Calculated properties

According to r2SCAN+U+rVV10, the thallium iron chloride Tl2Fe2Cl7 (space group Cm, #8) has a DOS effective mass md* of the conduction band of 7.3 m_e, an effective density of states at the conduction band edge at 300 K of 5e+20 cm⁻³, a splitting between the lowest CB and the next like-spin CB of 0.00 eV, an absolute energy difference between the majority- and minority-spin conduction band edges of 1.60 eV, a DOS effective mass m*_DOS (holes) of 20 m_e and a valence-band effective DOS at 300 K of 2.2e+21 cm⁻³.
According to r2SCAN meta-GGA, Lu(BH4)3 (space group Fm-3c, #226) has a DOS effective mass md* of the conduction band of 3.3 m_e, an effective density of states at the conduction band edge at 300 K of 1.5e+20 cm⁻³, an energy separation to the next conduction band of 0.00 eV, an effective mass (holes) of 1.3 m_e, a DOS effective mass m*_DOS (holes) of 2.7 m_e and a valence-band effective DOS at 300 K of 1.1e+20 cm⁻³.